DFT results

- Ag2CdS3SiTe in Cm, calculated at 300 K: r2SCAN meta-GGA a-axis lattice thermal conductivity 0.64 W m⁻¹ K⁻¹, LTC along the b-axis 0.61 W m⁻¹ K⁻¹, κph ∥ c 0.58 W m⁻¹ K⁻¹
- ScSe3Si in R-3, I(Se): HSE06 hybrid DFT donor level (0/+1) above Ev 1.92 eV, donor level (0/+1) below Ec 0.11 eV
- ZrPtSSe3 in Pm, sheet, 1 layer: rVV10 (remark: doubtful) direction-averaged hole mass mh (harmonic mean) 0.369 m_0
- HfZr2Pd4As4 (hafnium zirconium palladium arsenide) in Pm: HSE06 + SOC number density of carriers of each sign without doping at room temperature 2.3e+20 per cm³, number density of carriers of each sign without doping at 600 K 2.6e+20 per cm³, number density of carriers of each sign without doping at 900 K 3.3e+20 per cm³